- Ti2WNi (space group Fm-3m, cubic), ε_[001] = +1%, uniaxial: r²SCAN mass per unit volume 9.637 g cm⁻³, mean nearest-neighbour distance 2.665 angstrom, smallest first-neighbour distance of titanium 2.665 angstrom, maximum distance from Ti to its first-shell neighbors 2.665 angstrom, mean lateral strain ε_lat -0.288 %
- Ba4Mo3TcO12 (space group Im-3m, cubic): r²SCAN mass per unit volume 7.06 g cm⁻³, formation energy ΔEcp relative to the most competing phases 35 meV atom⁻¹, energy of cohesion 5.85 eV atom⁻¹, density of states at the Fermi energy 0.17 per eV per atom
- FeCo4Pt (space group P6/mmm, hexagonal): r²SCAN mass per unit volume 11.3 g cm⁻³
- KNaZnB2O5 (space group P-1, triclinic): r²SCAN mass per unit volume 3.04 g cm⁻³, formation energy ΔEcp relative to the most competing phases 26 meV atom⁻¹, energy of cohesion 5.24 eV atom⁻¹
- melt-quenched amorphous germanium-antimony-tellurium-sulfur (28 at.% Ge, 36 at.% Sb, 17 at.% Te and 19 at.% S): r²SCAN+rVV10 (remark: a learned potential made the glass) dens. 5.22 g cm⁻³
- amorphous Si67Ca33 oxynitride with 59% N: r²SCAN+rVV10 (remark: a learned potential made the glass) mass density ρm 2.893 g cm⁻³, Young's modulus E 117.616 GPa, average cation CN 4.696, average nearest-neighbor bond length 2.039 angstrom, ΔEf -1.992 eV atom⁻¹
- Sc2WN4 (space group Fd-3m, cubic): r²SCAN mass per unit volume 6.43 g cm⁻³, energy of cohesion 6.44 eV atom⁻¹
- IrIn6Ge2 (space group P-62m, hexagonal): r²SCAN mass per unit volume 8.57 g cm⁻³
- LaNi4Pt (space group Cmmm, orthorhombic): r²SCAN mass per unit volume 10.58 g cm⁻³, formation energy ΔEcp relative to the most competing phases -22 meV atom⁻¹, energy of cohesion 5.15 eV atom⁻¹, density of states at the Fermi energy 0.68 per eV per atom
- SiSe (space group Pmna): r²SCAN mass per unit volume 3.19 g cm⁻³, formation energy ΔEcp relative to the most competing phases 62 meV atom⁻¹, energy of cohesion 3.93 eV atom⁻¹
- CoMoN2 (space group P63/mmc, hexagonal): r²SCAN mass per unit volume 7.919 g cm⁻³, mean nearest-neighbour distance 2.120 angstrom, unit-cell parameter a 2.886 angstrom, lattice constant c 10.63 angstrom, average distance from the Co site to its 6 nearest neighbors 2.155 angstrom
- AgHg2InSe4 (space group I-42m, tetragonal): r²SCAN+rVV10 mass per unit volume 6.89 g cm⁻³, formation energy ΔEcp relative to the most competing phases 13 meV atom⁻¹, energy of cohesion 2.63 eV atom⁻¹
- Al3BPAsSb2 (space group Amm2, orthorhombic): r²SCAN mass per unit volume 4.005 g cm⁻³, mean nearest-neighbour distance 2.361 angstrom, unit-cell parameter a 3.979 angstrom, unit cell dimension b 8.054 angstrom, lattice constant c 11.41 angstrom, average distance from the B site to its 4 nearest neighbors 2.312 angstrom
- YNi5As2 (space group Immm, orthorhombic): r²SCAN mass per unit volume 7.97 g cm⁻³
- TaRu (space group P4/mmm, tetragonal): r²SCAN mass per unit volume 14.89 g cm⁻³, formation energy ΔEcp relative to the most competing phases 76 meV atom⁻¹, energy of cohesion 7.48 eV atom⁻¹, density of states at the Fermi energy 0.92 per eV per atom [experiment: density 14.83 g/cm³ (L1_0)]
- Sc7Si6S (space group Pmmn, orthorhombic): r²SCAN mass per unit volume 3.39 g cm⁻³, formation energy ΔEcp relative to the most competing phases 3 meV atom⁻¹, energy of cohesion 5.27 eV atom⁻¹, density of states at the Fermi energy 0.50 per eV per atom